DFT results

Compound; Symmetry; Method; Result; experimental value
B6 C3 Ce2 Hf1; P6/mmm, no. 191; r2SCAN meta-GGA; "volumetric mass density 7.07 g/cc; signed distance to the hull of all other phases (positive above) 27 meV/atom; cohesion energy 6.85 eV per atom; density of states at the Fermi level 0.40 per eV per atom"; -
AsOCl (arsenic oxychloride); P21/c, no. 14; r2SCAN+D4; "volumetric mass density 3.15 g/cc; signed distance to the hull of all other phases (positive above) -4 meV/atom"; -
Cu1 Mn3 Na1 Se4; Cm, no. 8; r2SCAN meta-GGA; "volumetric mass density 4.36 g/cc; signed distance to the hull of all other phases (positive above) 18 meV/atom; cohesion energy 3.63 eV per atom"; -
Sc1 Y3 Zn4; Im-3m, no. 229; r2SCAN meta-GGA; "volumetric mass density 5.49 g/cc; cohesion energy 3.15 eV per atom; density of states at the Fermi level 0.977 per eV per atom"; -
OsB2 (osmium diboride); R-3m, no. 166; r2SCAN meta-GGA; "volumetric mass density 13.02 g/cc; cohesion energy 6.98 eV per atom; density of states at the Fermi level 0.375 per eV per atom"; OsB2 (orthorhombic, Pmmn): density = 12.83 g/cm³ (theoretical density)
Ba2 Li3 N4 Ta1; C2/c, no. 15; r2SCAN meta-GGA; "volumetric mass density 5.73 g/cc; signed distance to the hull of all other phases (positive above) -24 meV/atom; cohesion energy 4.62 eV per atom"; -
Mn1 Na1 O4 V1; Cmcm, no. 63; r2SCAN meta-GGA; "volumetric mass density 3.72 g/cc; signed distance to the hull of all other phases (positive above) 5 meV/atom; cohesion energy 5.29 eV per atom"; -
sulvanite copper niobium sulfide; -; r2SCAN meta-GGA; "volumetric mass density 4.14 g/cc; signed distance to the hull of all other phases (positive above) -60 meV/atom; cohesion energy 4.46 eV per atom"; -
As3 Ca2 Y3; I4/mmm, no. 139; r2SCAN meta-GGA; "volumetric mass density 3.96 g/cc; cohesion energy 4.46 eV per atom"; -
Li2ZnS2; R3m; r2SCAN meta-GGA; "volumetric mass density 2.72 g/cc; cohesion energy 3.38 eV per atom"; -
Cl6 Cu1 Li1 Rb2; Pnnm, no. 58; r2SCAN+rVV10; "volumetric mass density 3.14 g/cc; signed distance to the hull of all other phases (positive above) -3 meV/atom; cohesion energy 3.17 eV per atom"; -
B4 H2 O7; P21, no. 4; r2SCAN meta-GGA; "volumetric mass density 2.86 g/cc; cohesion energy 5.96 eV per atom"; -
Bi1 Ga1 O6 Y2; Cmc21, no. 36; r2SCAN meta-GGA; "volumetric mass density 6.60 g/cc; cohesion energy 5.81 eV per atom"; -
Tl3VO4; P213; r2SCAN meta-GGA; "volumetric mass density 7.82 g/cc; signed distance to the hull of all other phases (positive above) 31 meV/atom; cohesion energy 4.42 eV per atom"; -
SrCaCu4S4; P2/m; r2SCAN+rVV10; "volumetric mass density 4.82 g/cc; signed distance to the hull of all other phases (positive above) 33 meV/atom; cohesion energy 4.39 eV per atom"; -
Ba1 H1 Hg1 Sb1; P4/nmm, no. 129; r2SCAN+rVV10; "volumetric mass density 7.79 g/cc; cohesion energy 2.64 eV per atom; density of states at the Fermi level 0.16 per eV per atom"; -
Cs3 K2 O11 Os2; P1, no. 1; r2SCAN meta-GGA; "volumetric mass density 4.65 g/cc; cohesion energy 4.30 eV per atom"; -
Pt1 S2 Tl2; Immm, no. 71; r2SCAN meta-GGA; "volumetric mass density 9.02 g/cc; signed distance to the hull of all other phases (positive above) 33 meV/atom; cohesion energy 3.61 eV per atom; density of states at the Fermi level 0.07 per eV per atom"; -
Gd1 O9 Ta3; P321, no. 150; GGA-PBE; "volumetric mass density 7.79 g/cc; signed distance to the hull of all other phases (positive above) 48 meV/atom; cohesion energy 7.30 eV per atom"; -
Ba3SeCl4; I4/mcm; GGA-PBE; "volumetric mass density 4.22 g/cc; signed distance to the hull of all other phases (positive above) 117 meV/atom; cohesion energy 4.13 eV per atom"; -
Cu2 K1 Se4 V1; Ama2, no. 40; r2SCAN meta-GGA; "volumetric mass density 4.46 g/cc; signed distance to the hull of all other phases (positive above) -4 meV/atom; cohesion energy 3.75 eV per atom"; -
B4 Ce1 Fe4; P42/n, no. 86; r2SCAN meta-GGA; "volumetric mass density 7.10 g/cc; signed distance to the hull of all other phases (positive above) 58 meV/atom; cohesion energy 5.58 eV per atom; density of states at the Fermi level 0.88 per eV per atom"; -
Ac1 O2 Pr1 Te1; Cmcm, no. 63; r2SCAN meta-GGA; "volumetric mass density 7.50 g/cc; signed distance to the hull of all other phases (positive above) 4 meV/atom"; -
RbK2VO4; Ccc2; r2SCAN meta-GGA; "volumetric mass density 3.12 g/cc; signed distance to the hull of all other phases (positive above) 19 meV/atom; cohesion energy 4.63 eV per atom"; -